{"formula": "Sm(NH2SO3)3·H2O", "sg": "P-1", "case": "(100) surface, ending in half a plane of O over O, from the bulk band edges", "xc": "r2SCAN+rVV10", "remark": "4f levels left out", "surface ionization potential [eV]": 7.99}
{"formula": "rock-salt SrSe", "sg": "Fm-3m", "case": "(100) surface, ending in SrSe over SrSe, from the bulk band edges", "xc": "r2SCAN+rVV10", "surface ionization potential [eV]": 4.82}
{"formula": "ordered Hf0.5Zr0.5O2", "sg": "P21/c", "case": "(100) face, O-terminated, with Hf beneath, from the bulk band edges", "xc": "r2SCAN", "surface ionization potential [eV]": 6.92}
{"formula": "Sr3ZnTa2O9 (strontium zinc tantalate)", "sg": "P-3m1", "case": "(10-11) face, terminated by a half-occupied layer of ZnO2, with SrO beneath, from the bulk band edges", "xc": "HSE06", "surface ionization potential [eV]": 6.68}